Computed values

1. Sn2SiGe3Se12 (P1): r²SCAN mean atomic volume 29 A^3/atom
2. Rb2ThMo3O12 (C2/c): r²SCAN calculated Eg 4.0 eV